Compound, Symmetry, Method, Result
Ba2Sr2Ca4Si3Ge, I4mm, DFT (r2SCAN), volume of the unit cell 784.5 Å³; number of atoms in the cell 24
tetragonal RhSrGe₃, I4mm, DFT (LDA), volume of the unit cell 194.0 Å³; number of atoms in the cell 10; volume per atom 19.40 Å³
NbMo3, Immm, DFT (PBEsol), volume of the unit cell (8 atoms) 126.4 Å³
CaSn2F6, P-1, r2SCAN+rVV10, volume of the unit cell (Z = 2) 287.5 Å³
CdZnTe2, P3m1, optPBE-vdW, volume of the unit cell (4 atoms) 133.0 Å³
trigonal AlIn₂P₃, P3m1, PET-OMAD-S (machine-learned potential), volume of the unit cell (6 atoms) 142.0 Å³
hexagonal Sr₅Sb₃, P6₃/mcm, r2SCAN+rVV10, volume of the unit cell (16 atoms) 579.7 Å³; volume per atom 36.23 Å³
Zr3MoN5, P-1, hybrid DFT (HSE06), volume of the unit cell 413.6 Å³; number of formula units Z 4
cubic HfP, Fm3̄m, DFT (PBE), volume of the unit cell 144.2 Å³; number of formula units Z 4
cubic Ru₂HfSi, Fm3̄m, DFT (PBEsol), volume of the unit cell (Z = 4) 228.8 Å³
rhombohedral Mo₂N, R3̄m, DFT (r2SCAN), volume of the unit cell (hexagonal axes) 107.5 Å³; number of atoms in the cell 9; volume per atom 11.95 Å³
B1 ZrN, -, DFT (PBEsol), volume of the unit cell (Z = 4) 94.99 Å³
trigonal PbHf₆As₂, P3, MACE-MPA-0 (machine-learned potential), volume of the unit cell 365.3 Å³; number of formula units Z 2; volume per atom 20.29 Å³
half-Heusler SnNiZr, -, CHGNet 0.3.0 (machine-learned potential), volume of the unit cell 233.5 Å³; number of atoms in the cell 12
orthorhombic CoFeGe₄, Cmmm, DFT (r2SCAN), volume of the unit cell (Z = 2) 199.1 Å³; volume per atom 16.59 Å³
tetragonal CoMn₃, I4/mmm, DFT (PBEsol), volume of the unit cell 162.7 Å³; number of atoms in the cell 16; volume per atom 10.17 Å³